DFT results

We ran r2SCAN on BaLa3In4 (Pmma) and found that its volume of the unit cell (Z = 2) is 516.6 Å³. When Si₈Ge₃C (Pm) is calculated with PBEsol, the volume of the unit cell is 214.6 Å³, the number of formula units Z is 1 and the volume per atom is 17.88 Å³. When Sr2Y2CP2 (P-6m2) is calculated with PBE, the volume of the unit cell is 190.4 Å³ and the number of atoms in the cell is 7. We ran HSE06 on YAg₃P (P4mm) and found that its volume of the unit cell is 99.56 Å³, its number of atoms in the cell is 5 and its volume per atom is 19.91 Å³.